CsNaS3 in Cmc21 by r2SCAN -> electron polaron level below the CBM 1.79 eV, stabilization energy due to electron self-trapping 0.56 eV, small electron polaron binding energy on a metal or metalloid site 0.00 eV
scheelite lutetium vanadate by r2SCAN -> electron polaron level below the CBM 1.23 eV, stabilization energy due to electron self-trapping 0.45 eV
CaWO4 (calcium tungsten oxide) in I41/a by r2SCAN -> electron polaron level below the CBM 1.87 eV, stabilization energy due to electron self-trapping 0.82 eV, depth of the small electron polaron state localised on tungsten 1.87 eV